Calculated properties

Within r²SCAN shifted to the HSE06 gap, CsLiPuO3 (P21/m) is found to have a static refractive index n(0) of 1.89, an ε∞ of 3.57, a RI at 589 nm of 1.96, a birefringence Δn at long wavelengths of 0.212, a refractive-index anisotropy at 589 nm of 0.285 and an Abbe coefficient of 12.
TiPd4Al5 (P4/mmm) (at 600 K) was studied in DFT-r2SCAN, where its third-order force as a percentage of the second-order force for classical thermal displacements equals 29, its four-phonon percentage of the total scattering rate of heat-carrying phonons equals 32 and its percentage of lattice thermal conductivity from wave-like tunnelling equals 13.
A lithium dopant on a calcium site in heidornite (Na2Ca3B5O8(SO4)2(OH)2Cl) (site 4e at 0 0.39 0.25) was studied in DD-RSH-CAM (remark: further charges may be stable), where its (0/-) defect level above the top of the valence band equals 2.78 eV and its (0/-) defect level below the bottom of the conduction band equals 7.26 eV.
Within PBEsol+DMFT, SiNbO4 (I-4m2) is found to have a maximum dynamically screened moment of a d shell in the paramagnetic state of 0.464 μB, a largest unscreened (instantaneous) d-shell local moment of 1.497 μB and a QP mass enhancement of 1.495.